Simulation summary

compound  space group  case  expt.  functional  remark  E_form [eV per atom]
orthorhombic silver sulphide (Ag2S)  P2_12_12, No. 18  -  Ag2S (α): formation enthalpy = -32.59 kJ/mol (298.15 K)  r2SCAN+rVV10  -  -0.1
K3ScU2Se6  C2/m  -  -  r2SCAN+rVV10  -  -1.7
monoclinic Zr2Ta2NbNi  C2/m, No. 12  -  -  DFT-r2SCAN  -  -0.1
monoclinic Ag2ZnSiTe3S  Cm, No. 8  -  -  r2SCANh  -  -0.3
Zr2CoGa3  P63/mmc  -  -  DFT-r2SCAN  -  -0.6
orthorhombic Al2NP  Pmn2_1, No. 31  -  -  WC  -  -0.8
La2MgNi3Ge4  P-4m2  -  -  DFT-r2SCAN  -  -0.7
cubic KAg3S2  Fd-3m, No. 227  -  -  r2SCAN+rVV10  -  -0.5
monoclinic Li4RhIn  P2_1/m, No. 11  -  -  DFT-r2SCAN  -  -0.3
cubic BaAu  Pm-3m, No. 221  -  -  DFT-r2SCAN  -  -0.8
Tl2O  P-3m1  -  Tl2O (R-3m): formation enthalpy = -175 kJ/mol (298 K)  r2SCAN+rVV10  -  -0.7
rhombohedral GeBi2Te4  R3m, No. 160  R3m ordering, 30% unlike pairs  GeBi2Te4 (R-3m): formation enthalpy = -114 kJ/mol  rev-vdW-DF2  -  -0.2
trigonal MnFe  P-3m1, No. 164  -  -  rev-vdW-DF2  doubtful: it includes the strain energy of another functional's geometry  0.0
CuZr4Se8  F-43m  -  -  DFT-r2SCAN  -  -1.4
orthorhombic Sr2Pd2Ag  Immm, No. 71  -  -  DFT-r2SCAN  -  -0.6
orthorhombic InAlTe3  Cmc2_1, No. 36  -  -  SevenNet-l3i5+D3(BJ) (machine-learned potential)  -  -0.3